Formula, Space group, Functional, Orbital-resolved DOS at EF for Mn 3d (eV⁻¹ per Mn atom), Orbital-resolved DOS at EF for Pd 4d (eV⁻¹ per Pd atom)
MgMn3Pd4, "Fmmm, #69", r²SCAN, 0.10, 0.048